Simulation summary

We ran PET-OMAD-S (machine-learned potential) on AlBN2 (P3m1) and found that its volume of the unit cell (4 atoms) is 32.88 Å³.
When ZrTiMoO6 (Cm) is calculated with PET-OMat-S (machine-learned potential), the cell volume is 198.1 Å³ and the number of formula units Z is 2.
When Al3CoSn2Y3 (P-62m) is calculated with PBEsol, the volume of the conventional unit cell is 186.9 Å³ and the number of atoms in the cell is 9.
We ran MACE-MPA-0 (machine-learned potential) on Y3Pd2In7 (R-3m) and found that its unit cell volume (hexagonal axes) is 854.6 Å³ and its number of formula units Z is 3.
When Al2AuTi3 (Cmmm) is calculated with r2SCAN, the conventional cell volume (12 atoms) is 196.3 Å³.
We ran N12 on VCu5 (Cmmm) and found that its volume of the unit cell is 145.5 Å³ and its number of atoms in the cell is 12.
When AlMo4Sn (I422) is calculated with PBEsol, the unit cell volume is 199.2 Å³ and the number of atoms in the cell is 12.
When Ni2Pt2Zn3 (C2/m) is calculated with r2SCAN, the unit cell volume (Z = 2) is 182.4 Å³.
We ran r2SCAN on BaN2Zr (I-42d) and found that its conventional cell volume is 310.9 Å³, its number of atoms in the cell is 16 and its volume per atom is 19.43 Å³.
We ran r2SCAN on scheelite-type potassium pertechnetate (I41/a) and found that its volume of the unit cell is 403.6 Å³ and its number of atoms in the cell is 24.
When As8Pt9 (Fm-3m) is calculated with r2SCAN+rVV10, the cell volume (Z = 4) is 1325 Å³.
We ran PBE on C15 ZrZn2 (Fd-3m) and found that its volume of the unit cell is 404.9 Å³ and its number of atoms in the cell is 24.
When Gd4PbSe3 (R-3m) is calculated with r2SCAN+rVV10, the unit cell volume (hexagonal axes, Z = 3) is 627.6 Å³.
We ran r2SCAN on Cs4S5V (C2/m) and found that its unit cell volume is 1477 Å³ and its number of atoms in the cell is 40.
When TiZrSeTe3 (P3m1) is calculated with LDA, the unit cell volume is 153.5 Å³ and the number of atoms in the cell is 6.
We ran r2SCAN on HoAlSn (Cmcm) and found that its conventional cell volume (12 atoms) is 278.6 Å³ and its volume per atom is 23.22 Å³.